{"compound": "Pt2Hf", "space_group": "I4/mmm, #139", "method": "HSEsol", "unit cell volume (6 atoms) [Å³]": 100.5, "volume per atom [Å³]": 16.75}
{"compound": "hexagonal SnTi3", "method": "GGA-PBEsol", "unit-cell volume [Å³]": 138.7, "number of atoms in the cell": 8}